When a native Zr interstitial (Zr(i)) in perovskite CaZrS3 [No. 62] is calculated with r2SCAN with HSE06 band edges (remark: further charges may be stable), the full width at half maximum of the emission band at 300 K for hole capture at charge +3 is 0.39 eV.
We ran PET-MAD-S 1.6 (machine-learned potential) on TiIrSi [P-62m] and found that its ΔHf is -1.1 eV per atom.
When Ca4Sn2N [No. 141] is calculated with HSE06, the calculated electronic band gap Eg with SOC included is 0.00 eV.
We ran r2SCAN+rVV10 on BiPtTiO6 [No. 14] and found that its volume is 12 Å^3/atom.
We ran r2SCAN on Al8N4AsP3 [No. 8] and found that its calculated minimum direct band gap is 0.399 eV.
We ran DD-r2SCANH on Bi2TeO6 [Cmce] and found that its calculated minimum direct band gap is 3.208 eV.
We ran r2SCAN+U on BaNi2F8 [C2] and found that its hole effective mass at 5° from the c axis is 2.0 m0, its hole mass along the b-axis is 3.7 m0 and its hole effective mass at 5° from the a* axis is 4.7 m0.
We ran r2SCAN on Sc2MoRu5B2 [No. 127] and found that its interband imaginary permittivity ε″ at 3 eV is 26 and its interband imaginary permittivity ε″ at 5 eV is 12.